First-principles data

Mg2Pt5As2 (P4/mmm, tetragonal); DFT-PBEsol; volume of the conventional unit cell (9 atoms): 148.5 Å³
zinc-blende ZnS; DFT (r2SCAN); volume of the conventional unit cell: 156.5 Å³; number of atoms in the cell: 8
Fe2Pd7 (P-31m); DFT-PBEsol; volume of the conventional unit cell (9 atoms): 126.4 Å³
Cd6Te5Se (Cm, monoclinic); hybrid DFT (HSE06); volume of the conventional unit cell (Z = 2): 821.6 Å³
BiNiO4 (I41md); r2SCAN+U; volume of the conventional unit cell: 281.8 Å³; number of atoms in the cell: 24; volume per atom: 11.74 Å³
Ba3SrZn2As2Sb2 (Pm, monoclinic); DFT (r2SCAN); volume of the conventional unit cell: 343.5 Å³; number of formula units Z: 1
Sc6MnSb2 (P-62m, hexagonal); DFT (r2SCAN); volume of the conventional unit cell: 205.7 Å³; number of atoms in the cell: 9; volume per atom: 22.85 Å³
Pb3SSe2 (C2/c, monoclinic); PET-OMAD-S (machine-learned potential); volume of the conventional unit cell (Z = 4): 660.5 Å³; volume per atom: 27.52 Å³
Mg8TiSi3O16 (Pm, monoclinic); rigid-ion Morse (force field); volume of the conventional unit cell (Z = 1): 303.0 Å³; volume per atom: 10.82 Å³
La2Pd3Sn5 (Ibam, orthorhombic); DFT (r2SCAN); volume of the conventional unit cell: 943.2 Å³; number of formula units Z: 4
Co4NiIr4 (I4/mmm, tetragonal); DFT (r2SCAN); volume of the conventional unit cell: 223.4 Å³; number of atoms in the cell: 18
MgAg2GeSe4 (I-4, tetragonal); PET-OMat-S (machine-learned potential); volume of the conventional unit cell: 426.3 Å³; number of atoms in the cell: 16
1T-TiSe2 (P-3m1); HSE06+D3; volume of the conventional unit cell (3 atoms): 60.57 Å³
YInGaAs3 (C2/m); PET-OMat-S (machine-learned potential); volume of the conventional unit cell: 555.3 Å³; number of atoms in the cell: 24
NaAlSi3O8 (P-4); DFT (r2SCAN); volume of the conventional unit cell (Z = 1): 180.7 Å³; volume per atom: 13.90 Å³
SrAl2 (P6/mmm, hexagonal); DFT (LDA); volume of the conventional unit cell: 74.64 Å³; number of atoms in the cell: 3
CdAl4As2Se4 (C222, orthorhombic); r2SCAN+rVV10; volume of the conventional unit cell (22 atoms): 539.2 Å³
CdMn2NAs (Cmcm, orthorhombic); SevenNet-l3i5 (machine-learned potential) (remark: doubtful: it relaxed to a cell whose proportions differ from the given one's by over 8%); volume of the conventional unit cell (20 atoms): 298.0 Å³
ErNi2Al5 (Immm); DFT (r2SCAN); volume of the conventional unit cell (Z = 2): 254.4 Å³; volume per atom: 15.90 Å³
Heusler Mn2VAl; revTPSS; volume of the conventional unit cell: 191.4 Å³; number of formula units Z: 4; volume per atom: 11.96 Å³
FeTi2Si2 (C2/m, monoclinic); DFT-PBEsol; volume of the conventional unit cell: 273.0 Å³; number of formula units Z: 4
rock-salt GeSe (Fm-3m); DFT-PBE; volume of the conventional unit cell: 183.4 Å³; number of atoms in the cell: 8
HgSe (Pm); r2SCAN+rVV10; volume of the conventional unit cell (Z = 14): 889.3 Å³
Sr2VO3 (C2/m, monoclinic); PET-OMat-S (machine-learned potential); volume of the conventional unit cell (12 atoms): 178.2 Å³; volume per atom: 14.85 Å³